Calculated properties

Formula; Space group; Functional; Electron MFP at room temperature [nm]
ε-titanium dihydride; -; GGA-PBEsol; 7.293
B2 YZn; No. 221; GGA-PBEsol; 1.962
rock-salt LaS; Fm-3m; r²SCAN; 6.527
B2 MgLa; -; GGA-PBEsol; 3.764